## rhombohedral Pb3LiK3O8 [#166]
r2SCAN meta-GGA results
energy above hull: 27 meV/atom
cohesive energy: 3.71 eV/atom
density: 6.18 g/cm³
formation energy with spin-orbit coupling: -1.305 eV/atom

## orthorhombic GaNi5Y12 [#71]
r2SCAN meta-GGA results
shear modulus: 25.4 GPa
Young's modulus: 66.5 GPa
Poisson ratio: 0.31
density: 5.41 g/cm³
hydrostatic bulk modulus: 58.6 GPa
universal anisotropy index: 0.17

## orthorhombic Ag3PSe4(100) slab [#31], 7.8 Å thick layer
HLE17 results
surface electron affinity: 4.9 eV

## melt-quenched amorphous Si-Zn-Ti-O (cation ratio Si:Zn:Ti = 63:19:18)
r2SCAN+rVV10 results
remark: a learned potential made the glass; this method failed its lab check; its conductivities tend to be low
Allen-Feldman thermal conductivity (100 K): 0.416 W/(m K)
Allen-Feldman thermal conductivity (150 K): 0.557 W/(m K)
Allen-Feldman thermal conductivity (200 K): 0.653 W/(m K)
Allen-Feldman thermal conductivity (250 K): 0.722 W/(m K)
Allen-Feldman thermal conductivity (400 K): 0.847 W/(m K)
Allen-Feldman thermal conductivity (500 K): 0.892 W/(m K)

## LiY4ZnAl2 [R-3m]
r2SCAN meta-GGA results
permittivity at 633 nm (ε1): 2.9
permittivity at 633 nm (ε2): 22

## rhombohedral Nb6GdCl18 [#148]
r2SCAN+rVV10 results
energy above hull: 7 meV/atom
cohesive energy: 4.53 eV/atom
density: 3.57 g/cm³

## tetragonal Pt4ScSr2Si3 [#115]
r2SCAN meta-GGA results
absorption of a small sphere in water (400 to 700 nm): 21 μm²/μm³
absorption of a small sphere in water (700 to 1350 nm): 8.4 μm²/μm³

## tetragonal ZnPd6Cr [#123]
r2SCAN meta-GGA results
volume: 15 Å³/atom

## ZnSnSb2(110) (I-42d) on top of YBO3(100) (Cmcm)
r2SCAN+rVV10 with HSE06 band edges results
valence offset (film less substrate): 4.08 eV
conduction offset (film less substrate): -2.68 eV

## monoclinic CdCu2SiSeS3 [#8], Pr atom occupying a Cd lattice site, growth conditions most conducive to defect formation
r2SCAN with HSE06 band edges results
formation energy with Fermi level at valence band top (charge +1): 0.22 eV
formation energy with Fermi level at valence band top (charge 0): 2.28 eV
formation energy with Fermi level at valence band top (charge -1): 4.66 eV

## tetragonal Ga2Zr2Fe [#127], at the lattice parameters of FeTi2Ga2
rSCAN results
density of states within about 0.2 eV of the Fermi level: 0.521 states/eV per atom
spin polarisation near the Fermi level: 1.34 %
largest spin moment on one atom: 2.176 μB

## orthorhombic Be2CuBS4 [#31]
HSE06 hybrid DFT results
computed least direct gap: 3.86 eV